* La3ScP5 (space group P63/mcm): DFT (r2SCAN) colour CIELAB (L*) 69, colour CIELAB (a*) -2, colour CIELAB (b*) 2, colour CIELAB (C*) 3
* C4MoTa4 (space group #87): DFT (r2SCAN) colour CIELAB (L*) 78, colour CIELAB (a*) 0.00, colour CIELAB (b*) 3, colour CIELAB (C*) 3
* AcNPRu (space group #129): DFT (r2SCAN) colour CIELAB (L*) 61, colour CIELAB (a*) 2, colour CIELAB (b*) -4, colour CIELAB (C*) 5
* As4Au3La2Pd (space group #115): DFT (r2SCAN) colour CIELAB (L*) 77, colour CIELAB (a*) -1, colour CIELAB (b*) 2, colour CIELAB (C*) 2
* La4NiPt3 (space group #25): DFT (r2SCAN) colour CIELAB (L*) 74, colour CIELAB (a*) 0.00, colour CIELAB (b*) 1, colour CIELAB (C*) 1
* La2Se3Sr (space group #164): r2SCAN+rVV10 colour CIELAB (L*) 47, colour CIELAB (a*) -5, colour CIELAB (b*) 7, colour CIELAB (C*) 9
* GaIn3Nb12 (space group #47): DFT (r2SCAN) colour CIELAB (L*) 80, colour CIELAB (a*) 3, colour CIELAB (b*) 2, colour CIELAB (C*) 4
* Bi2InLa (space group #123): r2SCAN+rVV10 colour CIELAB (L*) 82, colour CIELAB (a*) 2, colour CIELAB (b*) 3, colour CIELAB (C*) 4
* Sr2Al2Ge3 (space group C2/m): DFT (r2SCAN) colour CIELAB (L*) 71, colour CIELAB (a*) -1, colour CIELAB (b*) -3, colour CIELAB (C*) 3
* In2SbZr (space group #99): DFT (r2SCAN) colour CIELAB (L*) 82, colour CIELAB (a*) 2, colour CIELAB (b*) 3, colour CIELAB (C*) 4
* AgCaSnSr (space group #216): DFT (r2SCAN) colour CIELAB (L*) 75, colour CIELAB (a*) 8, colour CIELAB (b*) -6, colour CIELAB (C*) 10
* NbRuPd (space group Cmcm): DFT (r2SCAN) colour CIELAB (L*) 83, colour CIELAB (a*) -1, colour CIELAB (b*) 0.00, colour CIELAB (C*) 1
* Y3MgRu2 (space group P4/mmm): DFT (r2SCAN) colour CIELAB (L*) 76, colour CIELAB (a*) 2, colour CIELAB (b*) 5, colour CIELAB (C*) 5
* Al2CaZn2 (space group #129): DFT (r2SCAN) colour CIELAB (L*) 80, colour CIELAB (a*) -3, colour CIELAB (b*) 2, colour CIELAB (C*) 3
* Sc6PdAl5 (space group Cmmm): DFT (r2SCAN) colour CIELAB (L*) 79, colour CIELAB (a*) 0.00, colour CIELAB (b*) 5, colour CIELAB (C*) 5
* AgMgSc (space group #62): DFT (r2SCAN) colour CIELAB (L*) 82, colour CIELAB (a*) 1, colour CIELAB (b*) 10, colour CIELAB (C*) 10
* Bi3Rh2 (space group #194): DFT (r2SCAN) colour CIELAB (L*) 82, colour CIELAB (a*) 3, colour CIELAB (b*) 10, colour CIELAB (C*) 10
* CuFe2Ga (space group #123): DFT (r2SCAN) colour CIELAB (L*) 80, colour CIELAB (a*) -2, colour CIELAB (b*) 3, colour CIELAB (C*) 3
* Ga2Ni3Y (space group #191): DFT (r2SCAN) colour CIELAB (L*) 71, colour CIELAB (a*) 12, colour CIELAB (b*) 1, colour CIELAB (C*) 12
* Mg4Sn2Sr (space group #136): DFT (r2SCAN) colour CIELAB (L*) 82, colour CIELAB (a*) -3, colour CIELAB (b*) -1, colour CIELAB (C*) 3
* orthorhombic NiO3Pr: r2SCAN+U colour CIELAB (L*) 46, colour CIELAB (a*) 10, colour CIELAB (b*) 7, colour CIELAB (C*) 12
* Al2Ga7Y3 (space group #65): DFT (r2SCAN) colour CIELAB (L*) 83, colour CIELAB (a*) 0.00, colour CIELAB (b*) 0.00, colour CIELAB (C*) 1
* Ag4AlZn4 (space group #139): DFT (r2SCAN) colour CIELAB (L*) 89, colour CIELAB (a*) 0.00, colour CIELAB (b*) 2, colour CIELAB (C*) 2
* La12Rh6Sn (space group #204): DFT (r2SCAN) colour CIELAB (L*) 77, colour CIELAB (a*) 3, colour CIELAB (b*) 2, colour CIELAB (C*) 3
* Sr2Rh5B4 (space group Fmmm): DFT (r2SCAN) colour CIELAB (L*) 74, colour CIELAB (a*) 3, colour CIELAB (b*) 6, colour CIELAB (C*) 7
* Cl12Na3Sn4 (space group #204): r2SCAN+rVV10 colour CIELAB (L*) 41, colour CIELAB (a*) 0.00, colour CIELAB (b*) -10, colour CIELAB (C*) 10
* TiRh5In4 (space group P4/mmm): DFT (r2SCAN) colour CIELAB (L*) 74, colour CIELAB (a*) 2, colour CIELAB (b*) 2, colour CIELAB (C*) 3
* Mg3Pd5 (space group #55): DFT (r2SCAN) colour CIELAB (L*) 82, colour CIELAB (a*) 0.00, colour CIELAB (b*) 3, colour CIELAB (C*) 3
* HfLiS4Sn (space group #74): DFT (r2SCAN) colour CIELAB (L*) 59, colour CIELAB (a*) 0.00, colour CIELAB (b*) 8, colour CIELAB (C*) 8
* Ca2Mg6Zn3 (space group P-62m): DFT (r2SCAN) colour CIELAB (L*) 90, colour CIELAB (a*) 6, colour CIELAB (b*) 8, colour CIELAB (C*) 10
* Pd12SbSn3 (space group #123): DFT (r2SCAN) colour CIELAB (L*) 85, colour CIELAB (a*) 0.00, colour CIELAB (b*) 3, colour CIELAB (C*) 3
* Ca5In4Al (space group P4/mmm): DFT (r2SCAN) colour CIELAB (L*) 80, colour CIELAB (a*) 10, colour CIELAB (b*) -1, colour CIELAB (C*) 10